First-principles data

1. La6Ni2Ge (lanthanum nickel germanide) (Immm): DFT (r2SCAN) energy above hull 76 meV/atom, cohesive energy 4.41 eV/atom, states at Fermi level 0.89 per eV per atom, unenhanced Sommerfeld coefficient 18.90 mJ/(mol K²), density 6.60 g/cm³